According to r2SCAN, Mg₅Ca₇Te₄O₂₄ (#146) has a volume per atom of 12 Å3/atom.